When Ta5Si in Cmmm is calculated with DFT (r2SCAN), the electron–phonon coupling constant λ is 0.44, the relative contribution of the three lowest phonon branches to λ is 30 %, the superconducting Tc is 0.49 K, the superconducting Tc from anisotropic theory is 0.48 K, the Tc (McMillan) is 0.56 K and the Tc^AD is 0.57 K.

We ran DFT (r2SCAN) on Sr2PtAg3 in Cm and found that its optical reflectivity R at 450 nm is 46 %, its optical reflectivity R at 550 nm is 56 %, its optical reflectivity R at 633 nm is 55 % and its optical reflectivity R at 650 nm is 54 %.

When Li2PmCoH8 in P-3m1 is calculated with r2SCAN shifted to the HSE06 gap, the refractive index at 589 nm (E ⊥ c) is 2.49 and the refractive index at 589 nm for light polarized along c is 2.48.

When Sc6SnSb2Se3 in C2/m is calculated with DFT (r2SCAN), the bare Drude plasma energy is 3.75 eV, the lowest unscreened intraband plasma energy over electric-field directions is 3.63 eV, the ħω of the lowest plasmon is 16.44 eV, the absorptance averaged over the solar spectrum in the opaque limit is 57 %, the light transmittance τv of a 10 nm layer is 37 % and the spectral width of the hyperbolic regime is 0.00 eV.

We ran r2SCAN+rVV10 on Al2RhSe4Br in P21/c (no spin) and found that its D_calc is 5.12 g cm⁻³ and its cohesive energy per atom is 3.99 eV/atom.

When La3RhIrPtSn3 in P-6 is calculated with DFT (r2SCAN), the CIE 1976 lightness is 75, the CIE a* is 3, the CIELAB b* (+ yellow, − blue) is 2 and the chroma C* is 3.

When BaSr3Mg2As4 in Cm is calculated with DFT-PBEsol (remark: doubtful), the electron effective mass m* is 0.16 mₑ.

We ran r2SCAN+U on SrNiF4 in I4/mcm and found that its conduction-band density-of-states effective mass is 2.4 mₑ, its effective density of states in the conduction band at room temperature is 9.5e+19 cm^-3, its energy separation to the next conduction band of the same spin is 0.13 eV, its separation between the spin-up and spin-down conduction band minima is 1.76 eV, its hole effective mass is 4.3 mₑ and its hole DOS mass mdh is 6.4 mₑ.

When InAsO4 in Cmcm (keeping the InVO4 lattice) is calculated with M05-2X, the calculated Eg is 6.98 eV.

We ran r2SCAN+rVV10 on SiAs2Se5 in P63/mmc and found that its net magnetization is 0.00 μB per atom.

When Ra4Cu2Sc2O9 in Fmmm is calculated with r2SCAN shifted to the HSE06 gap, the calculated absorption onset energy minus bandgap is 0.10 eV, the direct absorption edge (α = 10 μm⁻¹) is 2.56 eV, the direct absorption coefficient at 589 nm is 0.00 per μm and the limiting efficiency of a 0.5-micrometre-thick solar cell based on the direct absorption spectrum is 13.9 %.

When Mg3ZnS4 in P-43m is calculated with DFT (r2SCAN), the static relative permittivity is 6.8.

When MgSi in P21/m is calculated with DFT (r2SCAN), the optical reflectivity R at 450 nm is 59 %, the optical reflectivity R at 550 nm is 49 %, the optical reflectivity R at 633 nm is 49 % and the optical reflectivity R at 650 nm is 50 %.

We ran r2SCAN+rVV10 on K2AlF5 in P4/mmm and found that its D_calc is 2.66 g cm⁻³, its decomposition energy (negative if stable) is 22 meV per atom and its cohesive energy per atom is 4.80 eV/atom. Experiment gives K2AlF5 (K2AlF5-2, orthorhombic Pbcn) a density of 2.959 g/cm³ (single crystal, 293 K, X-ray density, single-crystal X-ray diffraction).

We ran SevenNet-l3i5 (machine-learned potential) on Cs2La2OSe3 in P3m1 (remark: without LO-TO splitting) and found that its highest optical phonon frequency at Γ is 290 1/cm.

When Pb2Cd2SSe3 in Pm is calculated with hybrid DFT (HSE06), the calculated minimum direct band gap is 1.123 eV and the harmonic average of the effective mass of holes over crystal directions is 0.480 mₑ.